Computed values

Sn3Ge4S3Se4 (space group R3m); PET-OMat-S (machine-learned potential); unit cell volume (hexagonal axes): 1028 Å³; number of formula units Z: 3; volume per atom: 24.48 Å³
SnRh2Y2 (space group C2/c); DFT-r2SCAN; unit cell volume (20 atoms): 426.8 Å³
Ca2AlNbO6 (space group I4/m); DFT-r2SCAN; unit cell volume (Z = 2): 221.8 Å³
CrNa3O4 (space group I-42m); DFT-r2SCAN; volume of the unit cell (Z = 2): 232.7 Å³; volume per atom: 14.54 Å³
BaCaTi2O6 (space group I-42m); rigid-ion Morse (force field) (remark: doubtful); unit cell volume: 243.1 Å³; number of formula units Z: 2; volume per atom: 12.16 Å³
Pt2S3Se (space group P3m1); PBE+D3(BJ); cell volume V: 114.6 Å³; number of formula units Z: 1
CH7N7O4 (space group Pc); r2SCAN+D3(BJ); unit cell volume: 339.6 Å³; number of atoms in the cell: 38
InSbSe2 (space group C2/m); PET-MAD-S 1.6 (machine-learned potential); volume of the unit cell (16 atoms): 487.3 Å³; volume per atom: 30.45 Å³
CuSn5O6 (space group Pmm2); PBE+D3(BJ); conventional cell volume: 206.4 Å³; number of formula units Z: 1; volume per atom: 17.20 Å³
SrEuN4 (space group C2); DFT-r2SCAN; unit cell volume (12 atoms): 174.5 Å³; volume per atom: 14.54 Å³
Nb3TaS7Te (space group Cm); r2SCAN+D3(BJ); unit cell volume (24 atoms): 492.0 Å³
α-CoI2 (space group P-3m1); AM05 (remark: it relaxed far from the starting structure); volume of the conventional unit cell (3 atoms): 140.2 Å³
Nb2Se (space group P4/nmm); HSE06+D3(BJ); volume of the conventional unit cell: 103.6 Å³; number of formula units Z: 2
Ge5Si (space group I-4m2); DFT-PBE; unit cell volume (12 atoms): 279.6 Å³
RuCaP (space group P4/nmm); DFT-r2SCAN; unit cell volume (Z = 2): 110.8 Å³; volume per atom: 18.46 Å³
Mg(OH)Br (magnesium hydroxybromide) (space group P63mc); r2SCAN+D3; unit cell volume: 110.9 Å³; number of formula units Z: 2; volume per atom: 13.86 Å³
RbCs2Sb2Cl9 (space group P-3m1); r2SCAN+rVV10; cell volume V (14 atoms): 443.2 Å³
TaVS5 (space group Pm); PET-OMAD-S (machine-learned potential); volume of the unit cell: 146.5 Å³; number of atoms in the cell: 7
In2ZnIr (space group P63/mmc); DFT-r2SCAN; volume of the conventional unit cell (Z = 2): 147.0 Å³
In2TlAl2Sb5 (space group Imm2); PET-OMat-S (machine-learned potential); unit cell volume (20 atoms): 685.5 Å³
CdZnMg2Se4 (space group I-4); DFT-PBEsol; cell volume: 409.9 Å³; number of formula units Z: 2
Bi3Hf2Cu (space group P-4m2); DFT-HSE06; volume of the conventional unit cell: 141.2 Å³; number of atoms in the cell: 6
Zr2SiGe (space group Pmn21); SevenNet-0 (machine-learned potential); volume of the unit cell: 147.6 Å³; number of atoms in the cell: 8
TiAg2Li2S4 (space group I-42m); DFT-r2SCAN; cell volume: 379.2 Å³; number of atoms in the cell: 18
SiP (silicon phosphide) (space group P-3m1); MACE-MPA-0+D3(BJ) (machine-learned potential); conventional cell volume: 80.52 Å³; number of formula units Z: 2
Hf3SeS2 (space group Cmcm); PET-MAD-S 1.6 (machine-learned potential); volume of the unit cell (24 atoms): 424.0 Å³
defect chalcopyrite In2HgTe4 (space group I-4); BEEF-vdW; unit cell volume (Z = 2): 534.2 Å³
Al7Cu5Sr (space group Imm2); DFT-r2SCAN; unit-cell volume (Z = 2): 392.9 Å³
Ti2MoS5Se (space group Cm); r2SCAN+D3(BJ); volume of the unit cell: 340.2 Å³; number of atoms in the cell: 18; volume per atom: 18.90 Å³
Fe5Ni4 (space group I4/mmm); DFT-r2SCAN; unit cell volume (18 atoms): 202.0 Å³
MnLaNaH7 (space group P-421m); DFT-PBEsol; volume of the conventional unit cell (20 atoms): 196.0 Å³
SnGeTe4 (space group P-42c); HISS (remark: doubtful: it relaxed to a cell whose proportions differ from the given one's by over 8%); unit cell volume (12 atoms): 441.5 Å³; volume per atom: 36.79 Å³